DFT results

Ga1 In2 N5 Sc2 (R3m, No. 160), at 20 GPa; PBEsol; dilatation ΔV/V: -7.983 %
stannite Cu₂HgSiTe₄ (I-42m, No. 121), at 3 GPa; HSE06; dilatation ΔV/V: -5.005 %
As1 B4 P2 Sb1 (R3m, No. 160), at 3 GPa; PBEsol; dilatation ΔV/V: -2.026 %
calcite CaCO₃ (R-3c, No. 167), at 7.5 GPa; r2SCAN; dilatation ΔV/V: -7.679 %